Simulation summary

[r2SCAN] B2 YIr (Pm3̄m), (110) slab (remark: on (110), next to Ir and Y): N₂ dissociation barrier relative to the adsorbed molecule at the r2SCAN level = 0.76 eV, DFT-r2SCAN reaction barrier for N₂ dissociation starting from the free molecule and clean surface = 0.20 eV, E_ads(dissociated N₂, adjacent fragments, r2SCAN) = -0.71 eV, r2SCAN transition-state energy for N₂ dissociation = 0.203 eV